Calculated properties

formula & space group & system & method & remark & result \\
\hline
Np$_{2}$BaF$_{11}$ & Ibam, orthorhombic & - & hybrid DFT (HSE06) & - & calculated min. direct gap 0.21 eV \\
a-HfSiO$_{4}$–Hf$_{3}$W interface & - & - & r2SCAN with HSE06 band edges & a learned potential made the glass; doubtful & p-type SBH 4.903 eV \\
Au5Al3 & Cm & - & DFT (r2SCAN) & - & DOS at E$_{F}$ with SOC 0.22 per eV per atom \\
MgK$_{2}$Br$_{2}$Cl$_{2}$ & I4/mmm, tetragonal & - & r2SCAN+rVV10 & - & energy above the convex hull 0.0 meV per atom; cohesive energy 3.42 eV/atom; crystal density 2.80 g/cm3 \\
MgCl$_{2}$·10H$_{2}$O & C2/m, monoclinic & - & r2SCAN+rVV10 & - & m$_{e}$* (DOS) 0.46 m0; effective density of states for electrons at T = 300 K 7.8e+18 cm⁻³; CB1–CB2 separation 2.63 eV; effective hole mass 6.0 m0; density of states effective mass of holes 11 m0; VB effective density of states at 300 K 9.7e+20 cm⁻³ \\
Pt$_{9}$IrRh$_{2}$ & P4/mmm, tetragonal & - & DFT (r2SCAN) & - & formation enthalpy 0.02 eV/atom \\
Ru$_{4}$V$_{3}$Si & R-3m, rhombohedral & - & DFT (r2SCAN) & - & largest atomic magnetic moment 0.91 μ_B; saturation magnetisation μ_0M_s 0.19 T; magnitude of the spin polarisation P at the Fermi energy 56 %; FM stabilisation energy against the most favourable competing order 13 meV per magnetic atom \\
InYLa$_{3}$ & Cmcm, orthorhombic & - & DFT (r2SCAN) & - & perceptual lightness L* 85; CIELAB red-green coordinate a* 1; colour coordinate b* 2; chroma (C*$_{ab}$) 3 \\
AlCu$_{4}$ & P2$_{1}$3, cubic & - & DFT (r2SCAN) & - & Cu 3d orbital occupancy per atom 9.8; centroid of the occupied Cu 3d PDOS (E$_{F}$ = 0) -3.14 eV; Al 3p orbital occupancy per atom 3.0; centroid of the occupied Al 3p PDOS (E$_{F}$ = 0) -3.73 eV \\
Ir$_{3}$VMg$_{2}$ & Cmmm, orthorhombic & - & DFT (r2SCAN) & - & mean atoms-in-molecules (AIM) charge on Mg 1.62 e; mean atoms-in-molecules (AIM) charge on V 1.40 e; mean atoms-in-molecules (AIM) charge on Ir -1.54 e \\
Sn3Te & P4/mmm & (110) surface & r2SCAN+rVV10 & - & surface formation energy 0.44 J/m^2 \\
SnSrO$_{3}$ & Imma, orthorhombic & Li$_{\mathrm{Sr}}$ & r2SCAN with HSE06 band edges & The perfect crystal gains by a distortion that a defect or a carrier set off in another calculation, so it is probably unstable at 0 K, and these numbers are for the undistorted form & acceptor ionization energy (0/1-) 0.97 eV; transition level ε(0/1-) measured down from the CBM 2.50 eV \\